Calculated properties

ordered Cd0.75Zn0.25Se0.5Te0.5 (Pmm2), cadmium-site indium (site 1 of 3), 1 in every 12 substituted by r2SCAN+SOC (remark: doubtful: it includes the strain energy of another functional's geometry) → substitution energy 0.99 eV
Y2PdGa (P4/mmm) by PET-OMat-S (machine-learned potential) → E_form -0.75 eV/atom
H2ICl2 (C2/c) by r2SCAN+rVV10 → minimum hydrogen–chlorine bond distance d_min 1.30 Å, NN I–I separation 2.90 Å
In7S10 (R32) by r2SCAN+rVV10 → In RMS displacement per axis at 0 K 0.044 Å, S RMS displacement per axis at 0 K 0.058 Å
Sr2MnHfO6 (C2/m) by r2SCAN+U → magnitude of the Mn quadrupole coupling constant 0.791 MHz, maximum manganese nuclear quadrupole resonance (NQR) frequency 0.223 MHz, principal EFG component Vzz at the Hf site 1.14 ×10²¹ V/m², EFG asymmetry parameter η at the Hf site 0.45, magnitude of the Hf quadrupole coupling constant 92.6 MHz, maximum hafnium nuclear quadrupole resonance (NQR) frequency 19.4 MHz
MnVTe4 (P2/m) by r2SCAN+rVV10 → N(EF) with SOC 0.35 per eV per atom
V2Ni3Pd2 (C2/m) by DFT (r2SCAN) → average volume per atom 12.4 Å³/atom
Rb4ThO4 (C2/m) by DFT (r2SCAN) → principal EFG component Vzz at the Th site 52.4 ×10²¹ V/m², EFG asymmetry parameter η at the Th site 0.06, magnitude of the Th quadrupole coupling constant 3938 MHz, maximum thorium nuclear quadrupole resonance (NQR) frequency 1181 MHz
TiTaRu4AlSi (P4/mmm), temperature: 300, mass of: Ta, mass: 145.0 by Boltzmann equation in r2SCAN, with Ta's mass set to 145 (remark: without scattering by electrons) → b-direction κph at room temperature from the Peierls–Boltzmann equation at the r²SCAN level, with one element assigned a different atomic mass 18.29 W/(m·K), phonon thermal conductivity in the c direction at room temperature from the BTE with r2SCAN force constants and one element assigned a different mass 17.97 W/(m·K)
Gd0.5Dy0.5VO3 (Pnma), random mixed crystal by r2SCAN+U (remark: One of its two starts of the spins gave no result, and may have been far lower, so its energies are only upper limits) → E_form -3.28 eV/atom
Hf4WN4 (I4/m), +1.2% biaxial strain in the (100) plane by MACE-MPA-0 (machine-learned potential) → average volume per atom 12.6 Å³/atom
SrBe3O4 (P-62c), beryllium-site lithium, 4f (1/3, 2/3, z) with z = 0.57 by r2SCAN with HSE06 band edges (remark: further charges may be stable) → number of unpaired electrons in the 0 charge state 1, number of unpaired electrons in the -1 charge state 0.00
HoFe2Ge2(103) surface (I4/mmm), terminated by Fe over Ge by DFT (r2SCAN) (remark: 4f moments left out) → magnetic moment within the atomic spheres of the uppermost Fe atoms 2.71 Bohr magnetons
VP2O7 (P21/c) by hybrid DFT (HSE06) → largest magnitude of the magnetisation integrated over one V-centred atomic sphere 0.79 Bohr magnetons
Ag2CdSnS4 (Pmn21) by HSE06 + spin-orbit coupling → σaa/τ at zero doping and T = 900 K 0.00096 ×10¹⁸ per Ω m s, ratio of b-axis electrical conductivity to relaxation time at 900 K without doping 0.00075 ×10¹⁸ per Ω m s, undoped electrical conductivity over relaxation time along the c axis at 900 K 0.00085 ×10¹⁸ per Ω m s
Ruddlesden-Popper Sr2HfO4, oxygen-site chlorine, Wyck. 4e, frac. coords [0, 0, 0.16] by hybrid DFT (HSE06) (remark: The perfect crystal gains by a distortion that a defect or a carrier set off in another calculation, so it is probably unstable at 0 K, and these numbers are for the undistorted form) → (+/0) donor level above the valence band 5.27 eV, (+/0) donor level below the conduction band 0.00 eV
GaCl (C2/m), [100], [010] shear strain component = +3.6% by HSE06+D3 → computed Eg (direct) 1.464 eV, strain energy Es 1.666 meV atom⁻¹, shear stress τ 0.521 GPa
VFe4Ga (Cmmm) by DFT (r2SCAN) → bare Drude plasma energy 3.94 eV, minimum unscreened plasma energy over polarizations 3.50 eV, lowest-energy plasmon 15.90 eV, absorptance averaged over the solar spectrum in the opaque limit 42 %, visible transmittance T_vis at a film thickness of 10 nm 18 %, bandwidth of hyperbolic dispersion 0.00 eV
FeCr2O4 (Cmcm) by r2SCAN+U → minimum chromium–oxygen bond distance d_min 1.95 Å, minimum iron–oxygen bond distance d_min 2.06 Å
C12H10Br2CdN4S2 (C2/c) by r2SCAN+rVV10 → minimum nitrogen–hydrogen bond distance d_min 1.03 Å, minimum carbon–hydrogen bond distance d_min 1.08 Å, minimum carbon–nitrogen bond distance d_min 1.17 Å, NN C–C separation 1.38 Å, minimum carbon–sulfur bond distance d_min 1.64 Å, minimum cadmium–sulfur bond distance d_min 2.64 Å
Fm-3m HfO2(110) on F-43m GaSb(110) by r2SCAN+rVV10 → work per unit area to separate the interface into two free surfaces 0.966 J/m^2, minimum distance across the interface d_min 1.83 Å, potential step due to the interface dipole -1.58 eV
MgMo2O7(001) surface (P21/c), terminated by O over O and MgO2 by DFT (r2SCAN) → surface relaxation Δz of the outer O atoms (relative to the slab center, outward positive) -0.25 Å
HfZr2NiPd3As4 (Pm) by DFT (r2SCAN) → computed Eg^SOC 0.00 eV
TiSTe (P-3m1) by r2SCAN+rVV10+SOC → computed energy gap 0.00 eV
Li2AcPO (Cmcm) by DFT (r2SCAN) → average Bader charge of Li 0.85 e, average Bader charge of Ac 2.00 e, average Bader charge of P -2.15 e, average Bader charge of O -1.55 e
TlCuBr5 (C2/c) by r2SCAN+rVV10 → E_form -0.42 eV/atom
C15H15FN4O4 (P-1) by r2SCAN+rVV10 → effective mass of holes at an angle of 9° to [101] 13 m_e, hole effective mass at 12° from the normal to the ac plane 27 m_e
La3MnGaS7(10-10) surface (P63), terminated by half a layer of Mn over S, from the bulk band edges by hybrid DFT (HSE06) → VBM depth below vacuum 5.39 eV
YNi (Cmcm) by DFT (r2SCAN) → bare Drude plasma energy 4.29 eV, minimum unscreened plasma energy over polarizations 3.25 eV, lowest-energy plasmon 13.23 eV, plasmonic FOM (−Re ε/Im ε) at 633 nm 0.31, absorptance averaged over the solar spectrum in the opaque limit 39 %, visible transmittance T_vis at a film thickness of 10 nm 24 %
CaPd5P2 (Immm) by DFT (r2SCAN) → optical reflectivity R at 450 nm 43 %, optical reflectivity R at 550 nm 48 %, optical reflectivity R at 633 nm 49 %, optical reflectivity R at 650 nm 50 %
ordered Sc0.25Al0.5Ga0.25N (Pmm2) by PET-MAD-S 1.6 (machine-learned potential) → lowest Γ-point phonon frequency excluding acoustic modes (imaginary reported as negative) 159.3 1/cm
Ag2BiCuSe4 (I-4) by DFT (r2SCAN) → width of the hyperbolic energy window 0.00 eV, chroma 17, lightness index L* 53, CIE a* 3, CIELAB b* -16, minimum plasma frequency over polarization directions 1.97 eV